Calculated properties

Within MACE-MPA-0 (machine-learned potential), Ge2ZrSnO6 [P4/mmm] is found to have a cell volume of 139.1 Å³ and a number of formula units Z of 1.
W$_{4}$S$_{5}$Se$_{3}$ [P3m1, No. 156] was studied in PBE+D3(BJ), where its cell volume equals 219.0 Å³ and its number of atoms in the cell equals 12.
Within r²SCAN, MoCo$_{3}$ [P-6m2, No. 187] is found to have a cell volume of 48.32 Å³ and a number of formula units Z of 1.
V$_{2}$NiCu [Cmme, No. 67] was studied in r²SCAN, where its cell volume (64 atoms) equals 766.1 Å³ and its volume per atom equals 11.97 Å³.
Within r²SCAN0, cubic BaTiO$_{3}$ [Pm-3m, No. 221] is found to have a cell volume (5 atoms) of 62.40 Å³ and a volume per atom of 12.48 Å³.
Within r²SCAN, Ba$_{2}$Y$_{2}$S$_{5}$ [Pbam, No. 55] is found to have a cell volume of 1010 Å³ and a number of formula units Z of 4.
Within SevenNet-0 (machine-learned potential), CaBi2S3O [Cm] is found to have a cell volume of 358.1 Å³ and a number of formula units Z of 2.
Within PBEsol, SrIr$_{2}$O$_{6}$ [P-31m, No. 162] (remark: doubtful) is found to have a cell volume (9 atoms) of 124.8 Å³ and a volume per atom of 13.86 Å³.
Within PET-OMat-S (machine-learned potential), Rb2PdC2 [P-3m1] is found to have a cell volume (5 atoms) of 136.8 Å³ and a volume per atom of 27.35 Å³.
Mg$_{4}$Au$_{3}$Ga [P4/mmm, No. 123] was studied in SevenNet-l3i5 (machine-learned potential), where its cell volume (Z = 1) equals 146.7 Å³.
Within HSE06, Cr2CoGe [P4/mmm] is found to have a cell volume (Z = 1) of 45.56 Å³.
Within r²SCAN, Sr$_{3}$NpZr$_{2}$N$_{6}$ [C2/m, No. 12] is found to have a cell volume (Z = 2) of 365.8 Å³.